Computed values

Within PBE, antifluorite Na2S [Fm-3m, no. 225] is found to have a unit cell volume (Z = 4) of 282.4 Å³ and a volume per atom of 23.53 Å³.
Within EAM (force field), PdPt4 [C2/m, no. 12] is found to have a unit cell volume (10 atoms) of 149.3 Å³.
Within MACE-MPA-0 (machine-learned potential), Zr2CoPtCu2Sn2 [P-4m2, no. 115] is found to have a unit cell volume of 134.3 Å³ and a number of atoms in the cell of 8.
Mg3TiSe5 [P2/c, no. 13] was studied in r²SCAN+rVV10, where its unit cell volume (72 atoms) equals 1535 Å³.
Ru2ZrSi [Cmcm, no. 63] was studied in r2SCAN, where its unit cell volume (Z = 4) equals 241.8 Å³.
Within r²SCAN+rVV10, Ag3Al [Pmmn, no. 59] is found to have a unit cell volume (8 atoms) of 131.0 Å³.
Within r²SCAN+rVV10, Rb3SbTe4 [Pnma, no. 62] is found to have a unit cell volume of 1383 Å³ and a number of atoms in the cell of 32.
Within r²SCAN+rVV10, SnN2 [Pa-3, no. 205] is found to have a unit cell volume (12 atoms) of 130.9 Å³.
ZnIrAs2 [R3m, no. 160] was studied in MACE-MPA-0 (machine-learned potential), where its unit cell volume (hexagonal axes) equals 267.3 Å³, its number of formula units Z equals 3 and its volume per atom equals 22.27 Å³.
Within r²SCAN+rVV10, HgAs2O3 [P6/mmm, no. 191] is found to have a unit cell volume (12 atoms) of 259.2 Å³.
Within PET-OMat-S (machine-learned potential), sulvanite-type Cu3NbS4 [P-43m] is found to have a unit cell volume (8 atoms) of 167.7 Å³.
Hf2V5Ni3 [R-3m, no. 166] was studied in r2SCAN, where its unit cell volume (hexagonal axes) equals 846.6 Å³, its number of atoms in the cell equals 60 and its volume per atom equals 14.11 Å³.
ScNbS4 [P2/c, no. 13] was studied in PBEsol, where its unit cell volume (12 atoms) equals 233.1 Å³.
Cs2PtAuO6 [Fm-3m, no. 225] was studied in PET-OMat-S (machine-learned potential), where its unit cell volume equals 633.7 Å³, its number of formula units Z equals 4 and its volume per atom equals 15.84 Å³.
Within PBE, Ba2YNbO6 [Fm-3m, no. 225] is found to have a unit cell volume of 618.5 Å³ and a number of atoms in the cell of 40.
Within PET-OMat-S (machine-learned potential), W2PtCo2Si4 [P3m1] is found to have a unit cell volume (Z = 1) of 134.0 Å³.